Calculated properties

Within r2SCAN+rVV10, trigonal LiScTe$_{2}$ (space group P-3m1) is found to have a density of 4.99 g/cm³, an energy above competing phases of -52 meV/atom and a cohesive energy of 4.11 eV/atom. cubic Y$_{3}$PbC (space group Pm-3m) was studied in SCAN, where its density of states within about 0.2 eV of the Fermi level equals 0.436 states/eV per atom. rhombohedral LaZnPO (space group R-3m) (temperature: 300) was studied in Boltzmann equation in PET-MAD (on a structure that the potential relaxed and DFT didn't), where its mean lattice thermal conductivity at 300 K by the Boltzmann equation in a learned potential equals 8.30 W/(m K), its lattice thermal conductivity in its best direction at 300 K by the Boltzmann equation in a learned potential equals 9.80 W/(m K), its lattice thermal conductivity in its worst direction at 300 K by the Boltzmann equation in a learned potential equals 5.30 W/(m K), its ratio of the best direction's lattice thermal conductivity to the worst's at 300 K by the Boltzmann equation in a learned potential equals 1.85, its mean lattice thermal conductivity with one isotope of each element at 300 K by the Boltzmann equation in a learned potential equals 8.50 W/(m K) and its mean width of the phonons, as a share of their frequency, at 300 K by the Boltzmann equation in a learned potential equals 2.3 %. NV (charge state −1) in diamond with a C-13 isotope fraction of 3.55% under an applied strain of (−1, −1, +0.5)% was studied in VASP (PBE) and PyCCE, where its contact coupling a of ¹³C at C1 equals 100 MHz, its nuclear memories per centre equals 1.06, its Ramsey time T2* equals 0.874 µs and its Hahn-echo time T2 equals 0.278 ms. rhombohedral Sc$_{2}$Co$_{3}$Ni (space group R-3m) was studied in r2SCAN, where its calculated band gap equals 0.00 eV. trigonal UZrPN$_{2}$ (space group P3m1) was studied in r2SCAN (remark: the magnetic order is undecided), where its largest atomic moment equals 0.83 μB, its magnetisation equals 0.00 T, its size of the spin polarisation at Fermi level equals 0.0 % and its lead of parallel spins over the best other order equals -1 meV per magnetic atom. zinc-blende aluminum monophosphide (at 6 GPa) was studied in r2SCAN+D3(BJ), where its volume equals 19.2 Å³ per atom. Within PBEsol, cubic GaMn (space group Pm-3m) (remark: not the ground state) is found to have a largest spin moment on one atom of 2.787 μB. rhombohedral AlBP$_{2}$ (space group R3m) (+1% uniaxial strain along [11-20]) was studied in PET-OMat-S (machine-learned potential), where its mean lattice thermal conductivity at 300 K equals 54.30 W/(m K), its lattice thermal conductivity across the c axis at 300 K equals 51.48 W/(m K), its lattice thermal conductivity along the c axis at 300 K equals 59.95 W/(m K) and its mean lattice thermal conductivity at 300 K with a single isotope of each element equals 54.94 W/(m K). 2H-LiNbSe$_{2}$ was studied in a calculation of effective masses (r2SCAN on HSE06's structure, without spin-orbit coupling), where its hole mass in the lightest direction equals 0.66 mₑ, its hole mass in the heaviest direction equals 0.67 mₑ, its holes' distance to the next band at their edge equals 0.95 eV, its electrons' least distance to the next band, among the states near their edge equals 0.52 eV, its holes' least distance to the next band, among the states near their edge equals 0.56 eV and its mean mass of the heavier carrier in r2SCAN equals 0.67 mₑ. Within HSEsol, tetragonal SnHgS$_{2}$ (space group P-4m2) is found to have a calculated smallest direct gap of 1.110 eV. Within r2SCAN, monoclinic (NS$_{2}$F$_{4}$)(AsF$_{6}$) (space group P2$_{1}$) is found to have a density of 2.54 g/cm³, an energy above competing phases of 62 meV/atom and a cohesive energy of 3.32 eV/atom. tetragonal Al$_{3}$P$_{2}$Sb (space group I-4m2) (-0.8% biaxial strain in the (001) plane) was studied in PBE+D3, where its volume equals 23.2 Å³ per atom. Within CHGNet 0.3.0 (machine-learned potential), the (010) surface of orthorhombic FeNiB$_{2}$ (space group Amm2) (5.7 Å film) is found to have a surface energy of 1.57 J/m². orthorhombic ScSBr (space group Pmmn) was studied in r2SCAN+D4, where its density equals 3.38 g/cm³ and its energy above competing phases equals -8 meV/atom. orthorhombic ZrWGe$_{2}$Si$_{2}$ (space group Amm2) was studied in r2SCAN, where its formation energy equals -0.15 eV per atom. Within PBEsol, AlInGa4As6 (space group Cm, #8) is found to have a density of 5.116 g/cm³, a mean distance to the nearest neighbour of 2.461 Å, a lattice constant a of 7.021 Å, a lattice constant b of 12.16 Å, a lattice constant c of 7.021 Å and a β of the conventional cell of 109.6 °. PbAs2O6 (space group P-31m) was studied in r2SCAN, where its hole mass (harmonic mean over directions) equals 0.610 m_e. In experiments on SnO (P4/nmm), the band gap is 0.7 eV (indirect, optical absorption). cubic tin(II) oxide (space group Fm-3) was studied in HSE06, where its calculated band gap equals 3.34 eV. A sheet of SnGeSb4Se8 (space group Cm) (2 layers) was studied in PBE+D3(BJ), where its cleavage energy equals 0.44 J/m². Within PBEsol, tetragonal RuPdSi$_{2}$ (space group P4/mmm) is found to have an elastic constant C13 of 192.1 GPa, an elastic constant C33 of 241.9 GPa, an elastic constant C44 of 61.19 GPa, a Poisson's ratio (Hill average) of 0.378, a longitudinal speed of sound in a polycrystal of 5.932 km/s and a transverse speed of sound in a polycrystal of 2.626 km/s. tetragonal LaMgOsSi$_{2}$ (space group P4/nmm) was studied in PBE, where its formation energy equals -0.51 eV per atom. Within r2SCAN+rVV10, Cs4Au3I13 (space group Im-3) is found to have a density of 5.32 g/cm³ and a cohesive energy of 2.47 eV/atom. tetragonal yttrium oxide bromide (space group P4/nmm) was studied in r2SCAN+rVV10, where its density equals 5.08 g/cm³, its energy above competing phases equals -109 meV/atom and its cohesive energy equals 6.16 eV/atom.